With HSE06, we obtain for AlScTe3 [No. 25] (superlattice with a 2 + 2 repeat) an atomic volume of 39.1 Å³ per atom.
Calculations on Pt2Rh3Fe4 [No. 12] with r²SCAN yield an atomic volume of 13.8 Å³ per atom.
With r2SCAN+rVV10, we obtain for IrYTe [No. 216] an atomic volume of 22.9 Å³ per atom.
Calculations on AlGaS2Te [Imm2] with r²SCAN yield an atomic volume of 25.8 Å³ per atom.
Calculations on CuEuNdS3 [No. 62] with r²SCAN yield an atomic volume of 21.3 Å³ per atom.
With GFN1-xTB (tight binding), we obtain for WPd7 [I4/mmm] an atomic volume of 15.8 Å³ per atom.
Calculations on Bi2SrBa3O9 [No. 164] with r²SCAN yield an atomic volume of 16.6 Å³ per atom.
With r2SCAN+rVV10, we obtain for As2Ge3S3Te3 [No. 160] an atomic volume of 23.8 Å³ per atom.